Computed values

- CoGeSn [F4̄3m]: SOGGA ν_H 0.365, v_L (polycrystal) 4.610 km/s, v_t (polycrystal) 2.124 km/s, Debye characteristic temperature from elastic data 279.0 K
- cubic Sc2O3 [Ia-3], vacancy of O next to interstitial H: PBE0 (remark: the atom fills the vacancy) E_b (Vac_O⁺² + Hᵢ⁻¹ -> (Vac_O–Hᵢ)⁺¹, positive means attraction) 2.87 eV, E_b (Vac_O⁺¹ + Hᵢ⁻¹ -> (Vac_O–Hᵢ)⁰, positive means attraction) 1.17 eV
- Cu2GaBS4 [I-4], Mg on Cu's site, site 2c at 0 0.5 0.25, in the growth that favours it most: r2SCAN with HSE06 band edges formation energy E_f of the defect with charge +1 for a Fermi level at the top of the valence band 0.02 eV, formation energy E_f of the defect with charge -1 for a Fermi level at the top of the valence band 4.71 eV
- TiGe₂/N-terminated diamond(001) metal-semiconductor junction: r2SCAN with HSE06 band edges (remark: this method failed its lab check) Schottky barrier to the conduction band 3.21 eV, Schottky barrier to the valence band 2.09 eV
- Li3Y2TiS6 [C2/m]: r2SCAN average Bader charge of Li 0.91 e, average Bader charge of Y 2.01 e, average Bader charge of Ti 1.74 e, average Bader charge of S -1.41 e
- non-crystalline Co₇₉Si₅B₁₆ (at.%): r2SCAN (remark: a learned potential made the glass) density 8.24 g/cm3
- CaS₃Y₂ [P3̄m1]: r2SCAN 450 nm reflectance 17 %, 550 nm reflectance 60 %, 633 nm reflectance 72 %, 650 nm reflectance 73 %
- B2 ScPt [Pm-3m]: r2SCAN 3d orbital population per Sc atom (occupied states) 1.8, E_F-referenced center of mass of the occupied Sc 3d partial DOS -3.11 eV, 5d orbital population per Pt atom (occupied states) 9.0, E_F-referenced center of mass of the occupied Pt 5d partial DOS -3.84 eV
- Ac₂Cs₃S₆U [C2/m]: r2SCAN+rVV10 energy above the convex hull 10 meV atom⁻¹, atomization energy per atom 4.91 eV/atom, density 5.34 g/cm3, E_form (SOC) -2.026 eV/atom
- AgAuSe [P2₁]: r2SCAN+rVV10 rms displacement of Se along the a axis at 298 K 0.135 Å, rms vibrational amplitude of Se in the b direction at 298 K 0.128 Å, rms thermal displacement of Se atoms parallel to c at 298 K 0.139 Å
- CuS₃Sn₂Te [R3̄m]: r2SCAN+rVV10 energy separation between the two highest valence bands 0.38 eV
- Mn₂O₇Sr₄ [P2₁/c]: r2SCAN+U C46 -4.7 GPa